DFT results

[r²SCAN] amorphous Ni0.68W0.05Si0.27 alloy (remark: a learned potential made the glass; some cells are partly ordered): vibrational contribution to the entropy at 300 K = 3.36 k_B per atom, zero-point vibrational energy (ZPVE) = 41.5 meV atom⁻¹
[r²SCAN+rVV10] amorphous Si33Te67 (remark: a learned potential made the glass): vibrational contribution to the entropy at 300 K = 4.96 k_B per atom, zero-point vibrational energy (ZPVE) = 31.0 meV atom⁻¹
[r²SCAN] amorphous Ca–Zr–Mg alloy (70 at.% Ca, 20 at.% Zr and 10 at.% Mg) (remark: a learned potential made the glass; the alloy has partly unmixed): vibrational contribution to the entropy at 300 K = 4.99 k_B per atom, zero-point vibrational energy (ZPVE) = 22.6 meV atom⁻¹
[r²SCAN+rVV10] amorphous silicon lanthanum aluminum oxynitride (La/(Si+La+Al) = 0.3, Al/(Si+La+Al) = 0.05, N/(N+O) = 0.19) (remark: a learned potential made the glass): vibrational contribution to the entropy at 300 K = 2.02 k_B per atom, zero-point vibrational energy (ZPVE) = 90.1 meV atom⁻¹
[r²SCAN+rVV10] a-Hf0.7Y0.22Sr0.08O1.81 (remark: a learned potential made the glass): vibrational contribution to the entropy at 300 K = 2.56 k_B per atom, zero-point vibrational energy (ZPVE) = 64.1 meV atom⁻¹
[r²SCAN] amorphous Fe0.75W0.1B0.15 alloy (remark: a learned potential made the glass): vibrational contribution to the entropy at 300 K = 3.25 k_B per atom, zero-point vibrational energy (ZPVE) = 44.2 meV atom⁻¹
[r²SCAN+rVV10] a-Si-H-C (27 at.% H and 13 at.% C, balance Si, mass density 1.908 g cm⁻³) (remark: a learned potential made the glass; the alloy has partly unmixed): vibrational contribution to the entropy at 300 K = 1.92 k_B per atom, zero-point vibrational energy (ZPVE) = 123 meV atom⁻¹
[r²SCAN+rVV10] amorphous B63Sr37 oxide (remark: a learned potential made the glass): vibrational contribution to the entropy at 300 K = 2.13 k_B per atom, zero-point vibrational energy (ZPVE) = 102 meV atom⁻¹
[r²SCAN+rVV10] a-Hf0.59La0.32Sr0.09O1.75 (remark: a learned potential made the glass): vibrational contribution to the entropy at 300 K = 2.77 k_B per atom, zero-point vibrational energy (ZPVE) = 60.0 meV atom⁻¹
[r²SCAN+rVV10] amorphous Si61K30Na9 oxide (remark: a learned potential made the glass): vibrational contribution to the entropy at 300 K = 2.30 k_B per atom, zero-point vibrational energy (ZPVE) = 87.6 meV atom⁻¹
[r²SCAN] amorphous Ni83P11Zr6 (remark: a learned potential made the glass; some cells are partly ordered): vibrational contribution to the entropy at 300 K = 3.60 k_B per atom, zero-point vibrational energy (ZPVE) = 37.6 meV atom⁻¹
[r²SCAN+rVV10] a-Sb0.15Se0.54S0.31 (remark: a learned potential made the glass): vibrational contribution to the entropy at 300 K = 4.93 k_B per atom, zero-point vibrational energy (ZPVE) = 28.6 meV atom⁻¹
[r²SCAN+rVV10] a-In0.41Sn0.36Al0.23O1.68 (remark: a learned potential made the glass): vibrational contribution to the entropy at 300 K = 2.33 k_B per atom, zero-point vibrational energy (ZPVE) = 70.2 meV atom⁻¹
[r²SCAN+rVV10] a-Ge0.17Si0.41Te0.42 (remark: a learned potential made the glass): vibrational contribution to the entropy at 300 K = 4.31 k_B per atom, zero-point vibrational energy (ZPVE) = 36.1 meV atom⁻¹
[r²SCAN+rVV10] amorphous Si80Zr20 oxide (remark: a learned potential made the glass; the cells have voids): vibrational contribution to the entropy at 300 K = 1.88 k_B per atom, zero-point vibrational energy (ZPVE) = 97.0 meV atom⁻¹
[r²SCAN+rVV10] a-Ge0.18As0.39Te0.28Se0.15 (remark: a learned potential made the glass): vibrational contribution to the entropy at 300 K = 5.04 k_B per atom, zero-point vibrational energy (ZPVE) = 25.3 meV atom⁻¹